{"compound": "Cu5Mo", "space_group": "P6_322", "method": "r2SCAN meta-GGA", "unit cell volume [Å³]": 148.1, "number of formula units Z": 2}
{"compound": "CsCu2IBrCl", "space_group": "P21/m", "method": "r2SCAN+rVV10", "unit cell volume (Z = 2) [Å³]": 344.6, "volume per atom [Å³]": 28.72}
{"compound": "AlInNSb", "space_group": "P3m1", "method": "SevenNet-0 (machine-learned potential)", "unit-cell volume (Z = 1) [Å³]": 88.00, "volume per atom [Å³]": 22.00}
{"compound": "HgSSe2Zn2", "space_group": "I-4m2", "method": "GGA-PBEsol", "cell volume [Å³]": 279.4, "number of formula units Z": 2}
{"compound": "Pt4Al3GaGe4", "space_group": "P-43m", "method": "HSE06 hybrid DFT", "volume of the conventional unit cell [Å³]": 209.2, "number of formula units Z": 1}
{"compound": "beta-Co", "method": "MACE-MPA-0 (machine-learned potential)", "unit cell volume (4 atoms) [Å³]": 43.60}
{"compound": "O6Pb2TiZr", "space_group": "P4/mmm", "method": "GGA-PBE", "unit cell volume (10 atoms) [Å³]": 136.4}
{"compound": "chalcopyrite BCuS2", "method": "r2SCAN+D4", "volume of the conventional unit cell [Å³]": 222.5, "number of atoms in the cell": 16}